We ran r²SCAN+U on rhombohedral PbMo(BO3)2 (R-3, no. 148) and found that its Curie Weiss temperature is 30 K. When triclinic NH4Fe(SO4)2·2H2O (P1, no. 1) is calculated with r²SCAN+U+rVV10, the Curie Weiss temperature is -1.5 K.